{"compound": "YCu₂In", "space_group": "P6₃/mmc", "method": "DFT (r2SCAN)", "e-ph-limited resistivity at 300 K, minimised over current direction [micro-ohm cm]": 23.12, "electrical resistivity anisotropy ratio (max/min)": 1.35, "phonon contribution to the resistivity at 77 K (Ziman formula, r2SCAN meta-GGA) [micro-ohm cm]": 4.83, "phonon-limited temperature coefficient of resistivity α (r2SCAN, 300 K) [% per K]": 0.349, "Drude mean free time of electrons at 300 K from the r2SCAN functional [fs]": 8.8, "intraband plasma energy at the r2SCAN level [eV]": 4.68}
{"compound": "RhBe₂", "space_group": "I4/mmm", "method": "DFT (PBEsol)", "e-ph-limited resistivity at 300 K, minimised over current direction [micro-ohm cm]": 8.49, "electrical resistivity anisotropy ratio (max/min)": 1.22, "electron-phonon resistivity at 77 K in the Ziman approximation [micro-ohm cm]": 1.02, "phonon-limited TCR at 300 K [% per K]": 0.43, "Drude relaxation time at 300 K [fs]": 13.3, "unscreened plasma energy ħω_p calculated with the PBEsol functional [eV]": 6.17}
{"compound": "LiNiBeSi", "space_group": "F4̄3m", "method": "DFT (PBEsol)", "e-ph-limited resistivity at 300 K, minimised over current direction [micro-ohm cm]": 7.93, "electrical resistivity anisotropy ratio (max/min)": 1.00, "electron-phonon resistivity at 77 K in the Ziman approximation [micro-ohm cm]": 0.67, "phonon-limited TCR at 300 K [% per K]": 0.42, "Drude relaxation time at 300 K [fs]": 12.3, "unscreened plasma energy ħω_p calculated with the PBEsol functional [eV]": 7.08}
{"compound": "RbPd₂As₂", "space_group": "Cmcm", "method": "DFT (r2SCAN)", "e-ph-limited resistivity at 300 K, minimised over current direction [micro-ohm cm]": 29.11}
{"compound": "MnCoAl₂", "space_group": "P4/mmm", "method": "DFT (PBEsol)", "e-ph-limited resistivity at 300 K, minimised over current direction [micro-ohm cm]": 9.05, "mean spin polarisation of the phonon-limited current [%]": 42, "magnitude of the mean phonon-limited current spin polarization [%]": 42, "maximum current spin polarization in any direction (electron–phonon scattering only) [%]": 47}
{"compound": "Sn4As3", "space_group": "R-3m", "method": "DFT (r2SCAN)", "e-ph-limited resistivity at 300 K, minimised over current direction [micro-ohm cm]": 20.02}
{"compound": "CaNiZnGe₂", "space_group": "I4̄m2", "method": "DFT (PBEsol)", "e-ph-limited resistivity at 300 K, minimised over current direction [micro-ohm cm]": 14.28, "electrical resistivity anisotropy ratio (max/min)": 1.31, "electron-phonon resistivity at 77 K in the Ziman approximation [micro-ohm cm]": 2.95, "phonon-limited TCR at 300 K [% per K]": 0.36, "Drude relaxation time at 300 K [fs]": 11.8, "unscreened plasma energy ħω_p calculated with the PBEsol functional [eV]": 4.95}
{"compound": "SrPt₃Al₂", "space_group": "P6/mmm", "method": "DFT (PBEsol)", "e-ph-limited resistivity at 300 K, minimised over current direction [micro-ohm cm]": 4.82, "electrical resistivity anisotropy ratio (max/min)": 5.48, "electron-phonon resistivity at 77 K in the Ziman approximation [micro-ohm cm]": 2.03, "phonon-limited TCR at 300 K [% per K]": 0.36, "Drude relaxation time at 300 K [fs]": 15.3, "unscreened plasma energy ħω_p calculated with the PBEsol functional [eV]": 5.49}
{"compound": "CaRh₂Si₂", "space_group": "I4/mmm", "method": "DFT (PBEsol)", "e-ph-limited resistivity at 300 K, minimised over current direction [micro-ohm cm]": 7.84, "electrical resistivity anisotropy ratio (max/min)": 1.71, "electron-phonon resistivity at 77 K in the Ziman approximation [micro-ohm cm]": 1.13, "phonon-limited TCR at 300 K [% per K]": 0.40, "Drude relaxation time at 300 K [fs]": 21.9, "unscreened plasma energy ħω_p calculated with the PBEsol functional [eV]": 4.54}
{"compound": "BaMg₂GeSi", "space_group": "I4mm", "method": "DFT (PBEsol)", "e-ph-limited resistivity at 300 K, minimised over current direction [micro-ohm cm]": 42.48, "electrical resistivity anisotropy ratio (max/min)": 1.22, "electron-phonon resistivity at 77 K in the Ziman approximation [micro-ohm cm]": 7.85, "phonon-limited TCR at 300 K [% per K]": 0.36, "Drude relaxation time at 300 K [fs]": 16.1, "unscreened plasma energy ħω_p calculated with the PBEsol functional [eV]": 2.51}
{"compound": "KCu₄Se₃", "space_group": "P4/mmm", "method": "DFT (r2SCAN)", "e-ph-limited resistivity at 300 K, minimised over current direction [micro-ohm cm]": 62.49}
{"compound": "LiNi₂Al₃", "space_group": "P3̄m1", "method": "DFT (PBEsol)", "e-ph-limited resistivity at 300 K, minimised over current direction [micro-ohm cm]": 7.02, "electrical resistivity anisotropy ratio (max/min)": 1.87, "electron-phonon resistivity at 77 K in the Ziman approximation [micro-ohm cm]": 0.85, "phonon-limited TCR at 300 K [% per K]": 0.40, "Drude relaxation time at 300 K [fs]": 21.9, "unscreened plasma energy ħω_p calculated with the PBEsol functional [eV]": 5.19}
{"compound": "ThAu₂", "space_group": "P6/mmm", "method": "DFT (r2SCAN)", "e-ph-limited resistivity at 300 K, minimised over current direction [micro-ohm cm]": 19.85, "electrical resistivity anisotropy ratio (max/min)": 1.14, "phonon contribution to the resistivity at 77 K (Ziman formula, r2SCAN meta-GGA) [micro-ohm cm]": 4.80, "phonon-limited temperature coefficient of resistivity α (r2SCAN, 300 K) [% per K]": 0.34, "Drude mean free time of electrons at 300 K from the r2SCAN functional [fs]": 10.8, "intraband plasma energy at the r2SCAN level [eV]": 4.58}
{"compound": "Li₂CaAu₄", "space_group": "I4/mmm", "method": "DFT (PBEsol)", "e-ph-limited resistivity at 300 K, minimised over current direction [micro-ohm cm]": 8.27, "electrical resistivity anisotropy ratio (max/min)": 1.13, "electron-phonon resistivity at 77 K in the Ziman approximation [micro-ohm cm]": 1.74, "phonon-limited TCR at 300 K [% per K]": 0.35, "Drude relaxation time at 300 K [fs]": 16.8, "unscreened plasma energy ħω_p calculated with the PBEsol functional [eV]": 5.71}
{"compound": "La₄Ac", "space_group": "R3̄m", "method": "DFT (PBEsol)", "e-ph-limited resistivity at 300 K, minimised over current direction [micro-ohm cm]": 87.41, "electrical resistivity anisotropy ratio (max/min)": 1.07, "electron-phonon resistivity at 77 K in the Ziman approximation [micro-ohm cm]": 21.69, "phonon-limited TCR at 300 K [% per K]": 0.337, "Drude relaxation time at 300 K [fs]": 2.0, "unscreened plasma energy ħω_p calculated with the PBEsol functional [eV]": 5.17}
{"compound": "antiperovskite La3AlN", "space_group": "Pm-3m", "method": "DFT (PBEsol)", "e-ph-limited resistivity at 300 K, minimised over current direction [micro-ohm cm]": 32.25, "electrical resistivity anisotropy ratio (max/min)": 1.00, "electron-phonon resistivity at 77 K in the Ziman approximation [micro-ohm cm]": 5.76, "phonon-limited TCR at 300 K [% per K]": 0.361, "Drude relaxation time at 300 K [fs]": 10.6, "unscreened plasma energy ħω_p calculated with the PBEsol functional [eV]": 3.78}
{"compound": "SrYbIn₄", "space_group": "P6̄m2", "method": "DFT (PBEsol)", "e-ph-limited resistivity at 300 K, minimised over current direction [micro-ohm cm]": 19.79, "electrical resistivity anisotropy ratio (max/min)": 2.64, "electron-phonon resistivity at 77 K in the Ziman approximation [micro-ohm cm]": 5.20, "phonon-limited TCR at 300 K [% per K]": 0.34}
{"compound": "Pt₂GaAl₂", "space_group": "P3̄m1", "method": "DFT (PBEsol)", "e-ph-limited resistivity at 300 K, minimised over current direction [micro-ohm cm]": 6.46, "electrical resistivity anisotropy ratio (max/min)": 2.21, "electron-phonon resistivity at 77 K in the Ziman approximation [micro-ohm cm]": 1.31, "phonon-limited TCR at 300 K [% per K]": 0.366, "Drude relaxation time at 300 K [fs]": 20.7, "unscreened plasma energy ħω_p calculated with the PBEsol functional [eV]": 5.47}
{"compound": "SrPd₂P₂", "space_group": "I4/mmm", "method": "DFT (PBEsol)", "e-ph-limited resistivity at 300 K, minimised over current direction [micro-ohm cm]": 11.88, "electrical resistivity anisotropy ratio (max/min)": 2.44, "electron-phonon resistivity at 77 K in the Ziman approximation [micro-ohm cm]": 3.45, "phonon-limited TCR at 300 K [% per K]": 0.36, "Drude relaxation time at 300 K [fs]": 10.1, "unscreened plasma energy ħω_p calculated with the PBEsol functional [eV]": 4.97}
{"compound": "LaYCd₂In₂", "space_group": "P3m1", "method": "DFT (PBEsol)", "e-ph-limited resistivity at 300 K, minimised over current direction [micro-ohm cm]": 21.17, "electrical resistivity anisotropy ratio (max/min)": 3.33, "electron-phonon resistivity at 77 K in the Ziman approximation [micro-ohm cm]": 5.46, "phonon-limited TCR at 300 K [% per K]": 0.35, "Drude relaxation time at 300 K [fs]": 43.7, "unscreened plasma energy ħω_p calculated with the PBEsol functional [eV]": 2.01}
{"compound": "Ti₂CSe", "space_group": "P6₃/mmc", "method": "DFT (PBEsol)", "e-ph-limited resistivity at 300 K, minimised over current direction [micro-ohm cm]": 16.99, "electrical resistivity anisotropy ratio (max/min)": 1.20, "electron-phonon resistivity at 77 K in the Ziman approximation [micro-ohm cm]": 1.01, "phonon-limited TCR at 300 K [% per K]": 0.47, "Drude relaxation time at 300 K [fs]": 38.2, "unscreened plasma energy ħω_p calculated with the PBEsol functional [eV]": 2.67}
{"compound": "Tc₃N", "space_group": "P6̄m2", "method": "DFT (PBEsol)", "e-ph-limited resistivity at 300 K, minimised over current direction [micro-ohm cm]": 11.55, "electrical resistivity anisotropy ratio (max/min)": 1.57, "resistivity of a square wire of width 8 nm at 300 K [micro-ohm cm]": 14.9}
{"compound": "La₂MgSi₂Te₂", "space_group": "P3̄m1", "method": "DFT (r2SCAN)", "e-ph-limited resistivity at 300 K, minimised over current direction [micro-ohm cm]": 27.28, "electrical resistivity anisotropy ratio (max/min)": 28.76, "phonon contribution to the resistivity at 77 K (Ziman formula, r2SCAN meta-GGA) [micro-ohm cm]": 4.78, "phonon-limited temperature coefficient of resistivity α (r2SCAN, 300 K) [% per K]": 0.39, "Drude mean free time of electrons at 300 K from the r2SCAN functional [fs]": 9.5, "intraband plasma energy at the r2SCAN level [eV]": 3.58}
{"compound": "ordered Li₂BeGe₀.₅Si₀.₅", "space_group": "P6̄m2", "method": "DFT (PBEsol)", "e-ph-limited resistivity at 300 K, minimised over current direction [micro-ohm cm]": 16.93, "electrical resistivity anisotropy ratio (max/min)": 3.85, "electron-phonon resistivity at 77 K in the Ziman approximation [micro-ohm cm]": 1.68, "phonon-limited TCR at 300 K [% per K]": 0.466, "Drude relaxation time at 300 K [fs]": 26.8, "unscreened plasma energy ħω_p calculated with the PBEsol functional [eV]": 2.85}
{"compound": "ordered BaCd₀.₅Zn₀.₅", "space_group": "Fm3̄m", "method": "DFT (PBEsol)", "e-ph-limited resistivity at 300 K, minimised over current direction [micro-ohm cm]": 25.23, "electrical resistivity anisotropy ratio (max/min)": 1.00, "electron-phonon resistivity at 77 K in the Ziman approximation [micro-ohm cm]": 5.74, "phonon-limited TCR at 300 K [% per K]": 0.339, "Drude relaxation time at 300 K [fs]": 8.4, "unscreened plasma energy ħω_p calculated with the PBEsol functional [eV]": 4.81}
{"compound": "SrYNi2P2", "space_group": "P63/mmc", "method": "DFT (r2SCAN)", "e-ph-limited resistivity at 300 K, minimised over current direction [micro-ohm cm]": 13.08, "electrical resistivity anisotropy ratio (max/min)": 14.44, "phonon contribution to the resistivity at 77 K (Ziman formula, r2SCAN meta-GGA) [micro-ohm cm]": 2.31, "phonon-limited temperature coefficient of resistivity α (r2SCAN, 300 K) [% per K]": 0.385, "Drude mean free time of electrons at 300 K from the r2SCAN functional [fs]": 17.9, "intraband plasma energy at the r2SCAN level [eV]": 3.79}
{"compound": "KBa₃Ge₄", "space_group": "Imm2", "method": "DFT (r2SCAN)", "e-ph-limited resistivity at 300 K, minimised over current direction [micro-ohm cm]": 52.31, "electrical resistivity anisotropy ratio (max/min)": 40.81, "phonon contribution to the resistivity at 77 K (Ziman formula, r2SCAN meta-GGA) [micro-ohm cm]": 25.99, "phonon-limited temperature coefficient of resistivity α (r2SCAN, 300 K) [% per K]": 0.347, "Drude mean free time of electrons at 300 K from the r2SCAN functional [fs]": 16.4, "intraband plasma energy at the r2SCAN level [eV]": 1.51}
{"compound": "Sr₄AlGe₃", "space_group": "Pmm2", "method": "DFT (r2SCAN)", "e-ph-limited resistivity at 300 K, minimised over current direction [micro-ohm cm]": 29.17, "electrical resistivity anisotropy ratio (max/min)": 30.76, "phonon contribution to the resistivity at 77 K (Ziman formula, r2SCAN meta-GGA) [micro-ohm cm]": 8.78, "phonon-limited temperature coefficient of resistivity α (r2SCAN, 300 K) [% per K]": 0.36, "Drude mean free time of electrons at 300 K from the r2SCAN functional [fs]": 20.4, "intraband plasma energy at the r2SCAN level [eV]": 2.17}
{"compound": "La3CuCl3", "space_group": "Pm-3m", "method": "DFT (PBEsol)", "e-ph-limited resistivity at 300 K, minimised over current direction [micro-ohm cm]": 122.50, "electrical resistivity anisotropy ratio (max/min)": 1.00, "electron-phonon resistivity at 77 K in the Ziman approximation [micro-ohm cm]": 25.83, "phonon-limited TCR at 300 K [% per K]": 0.34, "Drude relaxation time at 300 K [fs]": 6.2, "unscreened plasma energy ħω_p calculated with the PBEsol functional [eV]": 2.54}
{"compound": "Ca₂Pd₃Zn", "space_group": "R3̄m", "method": "DFT (PBEsol)", "e-ph-limited resistivity at 300 K, minimised over current direction [micro-ohm cm]": 6.64, "electrical resistivity anisotropy ratio (max/min)": 1.86, "electron-phonon resistivity at 77 K in the Ziman approximation [micro-ohm cm]": 1.70, "phonon-limited TCR at 300 K [% per K]": 0.35, "Drude relaxation time at 300 K [fs]": 28.2, "unscreened plasma energy ħω_p calculated with the PBEsol functional [eV]": 4.25}
{"compound": "Rb2Cd2SnSb", "space_group": "P4mm", "method": "DFT (r2SCAN)", "e-ph-limited resistivity at 300 K, minimised over current direction [micro-ohm cm]": 25.41, "electrical resistivity anisotropy ratio (max/min)": 38.17, "phonon contribution to the resistivity at 77 K (Ziman formula, r2SCAN meta-GGA) [micro-ohm cm]": 8.45, "phonon-limited temperature coefficient of resistivity α (r2SCAN, 300 K) [% per K]": 0.34, "Drude mean free time of electrons at 300 K from the r2SCAN functional [fs]": 14.7, "intraband plasma energy at the r2SCAN level [eV]": 2.98}
{"compound": "Zr₂Si₃Te", "space_group": "Cmcm", "method": "DFT (r2SCAN)", "e-ph-limited resistivity at 300 K, minimised over current direction [micro-ohm cm]": 23.28, "electrical resistivity anisotropy ratio (max/min)": 10.37, "phonon contribution to the resistivity at 77 K (Ziman formula, r2SCAN meta-GGA) [micro-ohm cm]": 3.20, "phonon-limited temperature coefficient of resistivity α (r2SCAN, 300 K) [% per K]": 0.403, "Drude mean free time of electrons at 300 K from the r2SCAN functional [fs]": 22.3, "intraband plasma energy at the r2SCAN level [eV]": 2.55}